PBEsol+DMFT predicts that Pt2RhAl [P4/mmm] has a Sommerfeld coefficient γ of 6.304 mJ/(mol K²). PBEsol+DMFT gives PtRh4 [I4/m] a Sommerfeld coefficient γ of 19.310 mJ/(mol K²). PBEsol+DMFT predicts that MgNi2Al [P4/mmm] has a Sommerfeld coefficient γ of 5.708 mJ/(mol K²). PBEsol+DMFT gives Ti2WMoS2Se6 [Pmm2] (+2% biaxial strain in the (010) plane, other dimensions held) a Sommerfeld coefficient γ of 18.90 mJ/(mol K²). PBEsol+DMFT gives TiAg6Al5 [Cmmm] a Sommerfeld coefficient γ of 15.24 mJ/(mol K²). PBEsol+DMFT gives BaRu2Ge2 [Fddd] (under biaxial strain of +3% in the (010) plane) a Sommerfeld coefficient γ of 4.040 mJ/(mol K²). PBEsol+DMFT predicts that TiZnIn2 [P4/mmm] has a Sommerfeld coefficient γ of 3.676 mJ/(mol K²). PBEsol+DMFT predicts that ZrTi2InB [P4/mmm] has a Sommerfeld coefficient γ of 10.700 mJ/(mol K²). PBEsol+DMFT gives La3RuZn2 [P4/mmm] a Sommerfeld coefficient γ of 17.310 mJ/(mol K²). PBEsol+DMFT gives the (10-10) surface of WCo4Al [P-3m1] (8.0 Å film) a Sommerfeld coefficient γ of 42.948 mJ/(mol K²). PBEsol+DMFT predicts that CrIr [Cmmm] has a Sommerfeld coefficient γ of 6.930 mJ/(mol K²). PBEsol+DMFT predicts that ordered W0.5Mo0.5Co4Al [P3m1] has a Sommerfeld coefficient γ of 28.836 mJ/(mol K²). PBEsol+DMFT predicts that V2O [P-3m1] has a Sommerfeld coefficient γ of 6.750 mJ/(mol K²). PBEsol+DMFT gives Hf3Mo2Pd [P4/mmm] a Sommerfeld coefficient γ of 13.980 mJ/(mol K²). PBEsol+DMFT gives a sheet of TiBi [P4/nmm] (1 layer) a Sommerfeld coefficient γ of 3.734 mJ/(mol K²). PBEsol+DMFT predicts that ScPt2Ni [Cmmm] has a Sommerfeld coefficient γ of 17.212 mJ/(mol K²).